Calculated properties

Within GFN1-xTB (tight binding), SiGe [P63mc] is found to have a unit cell volume of 185.1 Å³, a number of formula units Z of 4 and a volume per atom of 23.14 Å³.

Within r²SCAN+rVV10, Cu2Ga2Te3S [C2] is found to have a volume of the conventional unit cell of 392.5 Å³ and a number of formula units Z of 2.

Within r2SCAN, LaF3 (lanthanum fluoride) [P63/m] is found to have a unit cell volume (8 atoms) of 131.9 Å³.

Within r²SCAN+D3(BJ), C8H7SbSe2 [P21] is found to have a unit cell volume of 498.5 Å³, a number of atoms in the cell of 36 and a volume per atom of 13.85 Å³.

Within r2SCAN, TlBa2BiO6 [C2/m] is found to have a volume of the unit cell of 317.4 Å³ and a number of formula units Z of 2.

Within r²SCAN+SOC, YRh2B2C [I4/mmm] is found to have a volume of the conventional unit cell of 146.9 Å³ and a number of formula units Z of 2.

Within rev-vdW-DF2, MgAu2CoC [P4/mmm] is found to have a volume of the unit cell (5 atoms) of 71.74 Å³.

TiRuAl [Amm2] was studied in PBEsol, where its unit cell volume (Z = 8) equals 363.7 Å³.

Within PBEsol, InGa5P2As4 [Pm] is found to have a volume of the conventional unit cell of 271.4 Å³ and a number of atoms in the cell of 12.

Within PBEsol, Ca4Al3GaO10 [Cm] is found to have a cell volume (36 atoms) of 410.4 Å³ and a volume per atom of 11.40 Å³.

ZrIn6 [Fm-3m] was studied in r2SCAN, where its cell volume V (28 atoms) equals 706.3 Å³ and its volume per atom equals 25.23 Å³.

Within HSE06, K2TeBr4I2 [I4/m] is found to have a volume of the conventional unit cell of 701.8 Å³ and a number of formula units Z of 2.

Within r²SCAN+rVV10, Zr2SSe3 [P-3m1] is found to have a conventional cell volume of 299.9 Å³ and a number of formula units Z of 2.

GeSb2S4 [R3m] was studied in rev-vdW-DF2, where its cell volume (hexagonal axes) equals 487.8 Å³ and its number of formula units Z equals 3.

IrSbS [Pca21] was studied in r2SCAN, where its unit cell volume equals 224.2 Å³ and its number of atoms in the cell equals 12.

ScAuSn [P-62m] was studied in OFR2, where its unit cell volume equals 186.5 Å³ and its number of formula units Z equals 3.